Computed values

crystal & space group & system & theory & result \\
\hline
Ag4AsSe4Cl & I-4 & temperature: 600 & self-consistent phonons (a learned potential corrected by r²SCAN, on DFT's structure as the potential relaxed it when warm) & dynamical stabilization temperature (SCPH, r2SCAN-corrected potential) 0.0 K; degree of anharmonicity σ at 600 K from SCPH with a machine-learned potential corrected to r2SCAN, neglecting zero-point vibrations 0.51 \\
BiSbTeSe2 & R3m & - & rev-vdW-DF2 & ρ$_{calc}$ 6.85 g/cm³; decomposition energy (negative if stable) -3 meV per atom \\